First-principles data

With DFT-r2SCAN, we obtain for trigonal RbNaPuF6 in No. 163 a ΔEf of -3.49 eV atom⁻¹. Calculations on tetragonal HgBeTe2 in No. 122 with G0W0 with spin-orbit coupling yield a computed E_gap of 1.78 eV. As measured, RhGa (Pm-3m) has a = 3.01 Å (CsCl type). Calculations on B2 RhGa with DFT-r2SCAN yield a unit-cell edge length a of 3.006 Å. With DFT-PBEsol, we obtain for rhombohedral Na2Li2SrP2 in No. 166 a minimum optical phonon frequency ω_min at the Γ point (imaginary modes negative) of 100.8 cm-1, an orientation-averaged phonon thermal conductivity at 300 K of 2.146 W/(m K), a phonon thermal conductivity perpendicular to the c-axis at 300 K of 2.425 W/(m K), a c-axis lattice thermal conductivity at 300 K of 1.588 W/(m K) and a direction-averaged lattice contribution to the thermal conductivity at 300 K with every element isotopically pure of 2.151 W/(m K).